First-principles data

compound, symmetry, functional, remark, magnetic moment [μB/formula unit]
Ni₄MnCu₃, "Fmm2, No. 42", r²SCAN, another spin order may be lower, 6.17
ZnAs₂O₄, "P4₂/mbc, No. 135", r²SCAN, -, 0.00
TiFe5Al2, P4/mmm, r²SCAN, -, 9.83
MgBe₂F₆, "C2/c, No. 15", HSEsol, -, 0.00
Tc2O3F2, P-1, r²SCAN, -, 0.00
K₄Ti₂(O₂)₂F₈·H₂O, "C2/c, No. 15", r2SCAN+rVV10, -, 0.00
CrAu₅, "P4/mmm, No. 123", MS-B86bl, not the ground state, 4.01
Zr2ONI2, Pmm2, rev-vdW-DF2, -, 0.00